First-principles data

Calculations on Bi2Sn2Te5 [No. 164] with r2SCAN with spin-orbit coupling yield a signed inversion gap at the r2SCAN level (positive if normal, negative if inverted) of -0.07 eV.